{"compound": "AgTl2BrCl2", "space_group": "Cmmm", "method": "r²SCAN", "magnetic moment [μB/formula unit]": 0.00}
{"compound": "Mo6BaS8", "space_group": "R-3", "method": "r²SCAN", "magnetic moment [μB/formula unit]": 1.93}